DFT results

We ran HSE06 on RbAuSnPo3 (space group P4cc) and found that its theoretical smallest direct gap is 1.13 eV.
When shandite Ni3Sn2S2 is calculated with PBEsol, the electronic density of states near the Fermi level (within about 0.2 eV) is 0.509 states/eV per atom.
When a freestanding sheet of CdI2-type SnSe2 (layer count 3) is calculated with PET-MAD-S 1.6+D3(BJ) (machine-learned potential), the cleavage energy is 0.31 J/m2.
When PSI2Br (space group Pnma) is calculated with r2SCAN+D4, the mass per unit volume is 3.48 g/cm^3 and the signed distance to the hull of all other phases (positive above) is 11 meV atom⁻¹.